Computed values

According to WC, AlSiCN (P3m1) has a unit cell volume of 41.89 Å³ and a number of formula units Z of 1.
According to DFT-PBEsol, CdTiVO4 (Cm) (remark: doubtful) has a unit cell volume (14 atoms) of 150.5 Å³.